Computed values

compound, space group, case, theory, remark, result
rubidium lanthanum lutetium telluride Rb2LaLuTe4, #10, -, HSE06, doubtful, me* 0.46 m₀
calcium protactinium nitride Ca5Pa3N8, #166, -, r2SCAN, -, ⟨V_Bader⟩(Ca) 12.5 Å3; ⟨V_Bader⟩(Pa) 17.1 Å3; ⟨V_Bader⟩(N) 16.4 Å3
lanthanum tin oxide La4Sn2O, #139, -, r2SCAN, -, first-neighbor distance r(La–O) 2.43 Å; first-neighbor distance r(La–Sn) 3.32 Å
HfZrO4, Pc, "W on Hf's site next to a vacancy of Zr, an ordered alloy", HSE06, the host may rearrange around W_Hf–v_Zr(+1); a level of W_Hf–v_Zr may be missing; shallow levels aren't counted, highest stable charge state 1 e
bismuth telluride BiTe2, #12, -, r2SCAN, -, wavenumber of the lowest-lying optical phonon at the Brillouin zone centre (negative if imaginary) 27.75 cm⁻¹
tantalum niobium silicide TaNb2Si2, #127, -, r2SCAN, -, Ta 5d PDOS at EF (states/eV/Ta atom) 1.15; Nb 4d PDOS at EF (states/eV/Nb atom) 0.68; Si 3p PDOS at EF (states/eV/Si atom) 0.12
BaCuIn2 intermetallic, #63, -, r2SCAN, -, Ba 5p electron count per atom (filled states) 6.0; mean energy of the filled barium 5p states measured from the Fermi level -14.05 eV; Cu 3d electron count per atom (filled states) 9.8; mean energy of the filled copper 3d states measured from the Fermi level -3.05 eV; In 5s electron count per atom (filled states) 1.3; mean energy of the filled indium 5s states measured from the Fermi level -5.33 eV
FePt5, Cmmm, -, r²SCAN+rVV10, -, atomic volume 14.7 Å³/atom
barium zirconium ruthenium oxide Ba3ZrRu2O9, #194, -, LDA, -, mean density of states in a window of roughly ±0.4 eV centred on EF 0.483 states/eV per atom
FeGa, Pm-3m, -, SCAN, -, mean density of states in a window of roughly ±0.2 eV centred on EF 0.963 states/eV per atom; mean Fermi velocity ⟨vF⟩ 3.720 10⁵ m/s; spin polarisation near the Fermi level -72.80 %; maximum atom-resolved spin moment 2.381 μ_B
PbTa4O11, P2/c, -, "r²SCAN, under hydrostatic pressure", -, bulk modulus K under hydrostatic loading 130 GPa
Pm-3n Mo3Si(111) on P63/mmc Sc2O2S(0001), -, -, r²SCAN+rVV10 with HSE06 band edges, this method failed a lab check: a barrier's change between two metals on one substrate, n-SBH 0.89 eV; p-SBH 2.35 eV
Ba2Mg5Zn4 intermetallic, #12, -, r2SCAN, -, rigidity modulus 12.1 GPa; modulus of elasticity 32.0 GPa; Poisson's ratio ν 0.33; crystal density 3.68 g cm⁻³; hydrostatic bulk modulus 29.9 GPa
La5Ir3Al2 intermetallic, #199, -, r2SCAN, -, E_f -0.77 eV per atom
lanthanum indium sulfide LaIn3S6, #11, -, Boltzmann equation in r²SCAN+rVV10, -, "coherence fraction κC/(κP + κC) at 300 K from r2SCAN BTE calculations 18.28 %; highest-to-lowest directional ratio of lattice thermal conductivity κl at 300 K obtained by solving the BTE with r2SCAN force constants 1.99; κ_lat along the lowest-conductivity axis (T = 300 K, BTE, r²SCAN) 1.06 W/m-K; ⟨Γ/ω⟩ (phonon BTE, r2SCAN, 300 K) 3.65 %; isotropically averaged lattice contribution to the thermal conductivity at 300 K (vdW-corrected r2SCAN) 1.55 W/m-K"
Bi2AsS2, C2/m, -, r²SCAN+rVV10 shifted to the HSE06 gap, -, computed onset–gap separation (E_onset − E_gap) 0.17 eV; direct absorption onset at α = 10 μm⁻¹ 1.58 eV; 589 nm absorption coefficient due to k-conserving transitions 16 per μm; η_max of an ideal 0.5 μm thick solar cell (direct transitions only) 19.3 %